DFT results

Calculations on I₄LiNa₃ (Pm3̄m) with rSCAN (remark: doubtful: the cell and its end members may not have kept one structure) yield an excess enthalpy over a mechanical mixture of Fm3̄m NaI and Fm3̄m LiI of 12.98 meV/atom.